Within r2SCAN+U, Ti2Mn3Li3O10 (P-1, triclinic) is found to have a shear modulus of 54 GPa and a Young's modulus of 134 GPa.
Within r2SCAN meta-GGA, La2TiZnSb2O2 (P-4m2) is found to have a shear modulus of 34.3 GPa, a Young's modulus of 88.3 GPa, a Poisson ratio of 0.29, a density of 6.37 g/cm³, a hydrostatic bulk modulus of 68.0 GPa and a universal anisotropy index of 0.26.
Within r2SCAN meta-GGA, Cd2Mg4Ca (P4_2/mnm, tetragonal) is found to have a shear modulus of 19 GPa and a Young's modulus of 49 GPa.
Within r2SCAN+rVV10, C20H18F4N2NiO6 (P-1) is found to have a shear modulus of 5.8 GPa, a Young's modulus of 15.6 GPa, a Poisson ratio of 0.34, a density of 1.71 g/cm³, a hydrostatic bulk modulus of 12.5 GPa and a universal anisotropy index of 8.8.
AlNiPt2 (P4/mmm, tetragonal) was studied in r2SCAN meta-GGA, where its shear modulus equals 107 GPa, its Young's modulus equals 279 GPa, its Poisson ratio equals 0.30, its density equals 14.6 g/cm³, its hydrostatic bulk modulus equals 228 GPa and its universal anisotropy index equals 0.45.
Within r2SCAN+rVV10, Ba8AgBi5 (I-4) is found to have a shear modulus of 15.7 GPa, a Young's modulus of 39.2 GPa, a Poisson ratio of 0.25, a density of 6.32 g/cm³, a hydrostatic bulk modulus of 26.0 GPa and a universal anisotropy index of 0.38.
Within r2SCAN meta-GGA, ZnAu2Hf (Fm-3m, cubic) is found to have a shear modulus of 21.4 GPa, a Young's modulus of 61.2 GPa, a Poisson ratio of 0.43, a density of 15.2 g/cm³, a hydrostatic bulk modulus of 154 GPa and a universal anisotropy index of 5.7.
In2BiLaTe4 (P2/m, monoclinic) was studied in r2SCAN+rVV10, where its shear modulus equals 18.0 GPa, its Young's modulus equals 45.3 GPa, its Poisson ratio equals 0.26, its density equals 6.47 g/cm³, its hydrostatic bulk modulus equals 31.2 GPa and its universal anisotropy index equals 3.8.
Within r2SCAN meta-GGA, Cu2AuZn (I-4m2) is found to have a shear modulus of 38.1 GPa, a Young's modulus of 105 GPa, a Poisson ratio of 0.38, a density of 11.9 g/cm³, a hydrostatic bulk modulus of 149 GPa and a universal anisotropy index of 1.7.
ZnCuNiMg (F-43m, cubic) was studied in r2SCAN meta-GGA, where its shear modulus equals 39.5 GPa, its Young's modulus equals 106 GPa, its Poisson ratio equals 0.35, its density equals 6.79 g/cm³, its hydrostatic bulk modulus equals 116 GPa and its universal anisotropy index equals 7.6.
C9H11O2N3S (Cc) was studied in r2SCAN+D4, where its shear modulus equals 6 GPa and its Young's modulus equals 16 GPa.
Within GGA-PBEsol, Ni7Mg2 (C2/m, monoclinic) is found to have a shear modulus of 72 GPa and a Young's modulus of 186 GPa.
Within r2SCAN+rVV10, In2CuAgTe2Se2 (C2, monoclinic) is found to have a shear modulus of 16.9 GPa, a Young's modulus of 45.9 GPa, a Poisson ratio of 0.36, a density of 5.91 g/cm³, a hydrostatic bulk modulus of 53.1 GPa and a universal anisotropy index of 0.93.
RuInZn2O6 (C2/c, monoclinic) was studied in r2SCAN meta-GGA, where its shear modulus equals 52.4 GPa, its Young's modulus equals 142 GPa, its Poisson ratio equals 0.35, its density equals 6.18 g/cm³, its hydrostatic bulk modulus equals 154 GPa and its universal anisotropy index equals 0.84.
Within r2SCAN+rVV10, MoCdN2 (P6_3mc, hexagonal) is found to have a shear modulus of 90 GPa and a Young's modulus of 237 GPa.
MgFeV(P2O7)2 (P1) was studied in r2SCAN+U, where its shear modulus equals 41.9 GPa, its Young's modulus equals 103 GPa, its Poisson ratio equals 0.23, its density equals 3.09 g/cm³, its hydrostatic bulk modulus equals 60.1 GPa and its universal anisotropy index equals 0.69.
HfFeBC (P4/nmm) was studied in r2SCAN meta-GGA, where its shear modulus equals 133 GPa, its Young's modulus equals 336 GPa, its Poisson ratio equals 0.26, its density equals 10.1 g/cm³, its hydrostatic bulk modulus equals 231 GPa and its universal anisotropy index equals 0.63.
Nb2CoS4 (Pnnm, orthorhombic) was studied in r2SCAN meta-GGA, where its shear modulus equals 71.5 GPa, its Young's modulus equals 174 GPa, its Poisson ratio equals 0.21, its density equals 5.30 g/cm³, its hydrostatic bulk modulus equals 99.2 GPa and its universal anisotropy index equals 0.10.
MoFeMn2O6 (P1, triclinic) was studied in r2SCAN+U, where its shear modulus equals 62.1 GPa, its Young's modulus equals 165 GPa, its Poisson ratio equals 0.33, its density equals 5.38 g/cm³, its hydrostatic bulk modulus equals 157 GPa and its universal anisotropy index equals 0.35.
Within GGA-PBEsol, W2ScC3 (P-6m2, hexagonal) is found to have a shear modulus of 207 GPa and a Young's modulus of 508 GPa.
Cu2LaSb2 (P4/nmm, tetragonal) was studied in r2SCAN+rVV10, where its shear modulus equals 28 GPa and its Young's modulus equals 75 GPa.
Within r2SCAN+rVV10, germanium diarsenide (Pbam, orthorhombic) is found to have a shear modulus of 18.0 GPa, a Young's modulus of 44.3 GPa, a Poisson ratio of 0.23, a density of 5.13 g/cm³, a hydrostatic bulk modulus of 22.4 GPa and a universal anisotropy index of 2.7.
AgCu2TaSe4 (P-42m) was studied in r2SCAN meta-GGA, where its shear modulus equals 18 GPa and its Young's modulus equals 45 GPa.
C9H4OF4 (P1, triclinic) was studied in r2SCAN+rVV10, where its shear modulus equals 6.3 GPa, its Young's modulus equals 16.6 GPa, its Poisson ratio equals 0.31, its density equals 1.83 g/cm³, its hydrostatic bulk modulus equals 13.2 GPa and its universal anisotropy index equals 5.9.
Within r2SCAN meta-GGA, AuCu4Ho (F-43m, cubic) is found to have a shear modulus of 45.8 GPa, a Young's modulus of 123 GPa, a Poisson ratio of 0.35, a density of 11.8 g/cm³, a hydrostatic bulk modulus of 135 GPa and a universal anisotropy index of 0.01.
Within r2SCAN+U, NbTi3O8 (C2/m, monoclinic) is found to have a shear modulus of 108 GPa, a Young's modulus of 280 GPa, a Poisson ratio of 0.29, a density of 4.63 g/cm³, a hydrostatic bulk modulus of 224 GPa and a universal anisotropy index of 1.3.
ordered Hf0.5Ti0.5Al2 (F-43m, cubic) was studied in r2SCAN meta-GGA, where its shear modulus equals 105 GPa, its Young's modulus equals 246 GPa, its Poisson ratio equals 0.17, its density equals 5.61 g/cm³, its hydrostatic bulk modulus equals 124 GPa and its universal anisotropy index equals 0.02.
Within r2SCAN meta-GGA, Ga3CuP2Te2 (P-4m2, tetragonal) is found to have a shear modulus of 39 GPa and a Young's modulus of 98 GPa.
Cr4AlAgSe8 (F-43m, cubic) was studied in r2SCAN meta-GGA, where its shear modulus equals 30.8 GPa, its Young's modulus equals 81.3 GPa, its Poisson ratio equals 0.32, its density equals 5.38 g/cm³, its hydrostatic bulk modulus equals 75.7 GPa and its universal anisotropy index equals 0.23.
Within GGA-PBEsol, iron diboride (Pnma, orthorhombic) is found to have a shear modulus of 249 GPa and a Young's modulus of 598 GPa.
Within r2SCAN meta-GGA, Ag4Pt3 (R-3m, rhombohedral) is found to have a shear modulus of 55 GPa and a Young's modulus of 150 GPa.
Within r2SCAN meta-GGA, Ga4AuPd3Sr2 (P-4m2, tetragonal) is found to have a shear modulus of 19.7 GPa, a Young's modulus of 54.9 GPa, a Poisson ratio of 0.39, a density of 7.93 g/cm³, a hydrostatic bulk modulus of 84.8 GPa and a universal anisotropy index of 1.9.